| formula | symmetry | method | remark | net magnetic moment [μB/formula unit] |
|---|---|---|---|---|
| tetragonal Na3CrO4 | No. 121 | r2SCAN+U | - | 0.00 |
| rock-salt LiI | - | r2SCAN+D4 | - | 0.00 |
| rhombohedral LaOCl | No. 166 | r2SCAN | - | 0.00 |
| tetragonal Li2FeF4 | No. 91 | PBE+U | another spin order may be lower | 4.00 |
| monoclinic MnSO4·H2O | No. 15 | r2SCAN+U | - | 0.00 |
| orthorhombic TlMnHfF7 | No. 63 | PBE+U | another spin order may be lower | 5.0 |
| triclinic Te2Se3Br | No. 2 | r2SCAN+rVV10 | - | 0.00 |
| Heusler Co2FeSi | - | r2SCAN | - | 5.98 |
| tetragonal Co4Ni | No. 87 | rev-vdW-DF2 | - | 7.04 |
| tetragonal FePdTi2 | No. 123 | PBEsol+SOC | - | 0.38 |
| tetragonal Co3Ag3Sb2 | No. 99 | r2SCAN | another spin order may be lower | 4.78 |
| cubic U4Os7Ge6 | No. 229 | r2SCAN | - | 7.33 |